{"compound": "orthorhombic RhIr3Ti2Ta2", "space_group": "Fmmm, No. 69", "system": "at the lattice parameters of Ta2Mn2Ir3Rh", "method": "HLE17", "computed band gap [eV]": 0.0}
{"compound": "orthorhombic AlCrSe3", "space_group": "Cmc2_1, No. 36", "method": "PBEsol0", "computed band gap [eV]": 1.8}
{"compound": "tetragonal La3Ba(110) surface", "space_group": "P4/mmm, No. 123", "system": "slab thickness = 13.1 Å", "method": "r²SCAN", "computed band gap [eV]": 0.0}
{"compound": "monoclinic Nb2La2CaBa3O12", "space_group": "Pm, No. 6", "method": "revM11", "computed band gap [eV]": 10.6}
{"compound": "monoclinic BiKGeS4", "space_group": "P2_1/c, No. 14", "method": "HSE06", "computed band gap [eV]": 2.6}
{"compound": "cubic VTl2F6", "space_group": "Fm-3m, No. 225", "system": "uniaxial [111] strain of +1.6%", "method": "PBEsol+SOC", "computed band gap [eV]": 0.0}
{"compound": "Zr2Ta8Mn9", "space_group": "I4/mmm", "method": "r²SCAN", "computed band gap [eV]": 0.0}
{"compound": "rhombohedral NiBa3O4", "space_group": "R-3c, No. 167", "method": "SOGGA11-X", "remark": "doubtful: the step to a band edge, which was taken from another method's bands, may not hold here", "computed band gap [eV]": 6.0}
{"compound": "tetragonal Bi2CuAgO2S2", "space_group": "P-4m2, No. 115", "method": "evGW0@r²SCAN", "computed band gap [eV]": 1.2}
{"compound": "Na4CdP2", "space_group": "R-3m", "method": "HSE06", "computed band gap [eV]": 1.5}
{"compound": "rhombohedral potassium calcium bromide(10-11) surface", "space_group": "R-3, No. 148", "system": "slab thickness = 12.5 Å", "method": "HSE12", "computed band gap [eV]": 5.6}
{"compound": "Th2GeSi3", "space_group": "Imm2", "method": "HSE06", "computed band gap [eV]": 0.0}
{"compound": "tetragonal PtPr2BaO5", "space_group": "P4/mbm, No. 127", "method": "HSE06", "remark": "4f levels left out", "computed band gap [eV]": 3.7}
{"compound": "monoclinic MgCr3O13P3", "space_group": "P2_1/m, No. 11", "method": "HSE06", "computed band gap [eV]": 3.4}
{"compound": "tetragonal MgYbCs2As2", "space_group": "P-4m2, No. 115", "method": "HSE06", "computed band gap [eV]": 1.3}
{"compound": "TiRu5", "space_group": "P-62m", "method": "PBEsol", "computed band gap [eV]": 0.0}